First-principles data

Crystal & Space group & Theory & Result \\
\hline
EuNi₅P₃ & Cmcm & PBE & unit cell volume (Z = 4) 484.9 Å³ \\
MgLaPtAu & R3m & revTPSS & unit cell volume (hexagonal axes, Z = 3) 263.2 Å³ \\
Rh2ZnAuBi8 & I4/mmm & r2SCAN & unit cell volume 641.1 Å³; number of formula units Z 2 \\
GaMg$_2$Ca$_3$ & Cmmm, No. 65 & PET-OMat-S (machine-learned potential) & unit cell volume (24 atoms) 689.1 Å³ \\
Sb$_4$S$_3$Te$_3$ & C2/m, No. 12 & SevenNet-0+D3(BJ) (machine-learned potential) & unit cell volume 564.8 Å³; number of formula units Z 2 \\
AlGa$_5$In & P4/mmm, No. 123 & r2SCAN & unit cell volume (Z = 1) 136.8 Å³; volume per atom 19.54 Å³ \\
Li2Cd2O3 & C2/m & r2SCAN & unit cell volume 165.1 Å³; number of atoms in the cell 14 \\
B$_2$NAs & P$\bar{4}$m2, No. 115 & PET-OMat-S (machine-learned potential) & unit cell volume (4 atoms) 38.94 Å³ \\
Ga$_6$CuZn$_2$Ti$_3$ & C2/m, No. 12 & LDA & unit cell volume 334.9 Å³; number of formula units Z 2 \\
EuSn & Cmcm & r2SCAN & unit cell volume 257.8 Å³; number of formula units Z 4 \\
CaScIn2 & Fm-3m & r2SCAN & unit cell volume (Z = 4) 400.0 Å³ \\
TaHf$_2$N$_2$ & R$\bar{3}$m, No. 166 & optB86b-vdW & unit cell volume (hexagonal axes, 15 atoms) 200.2 Å³ \\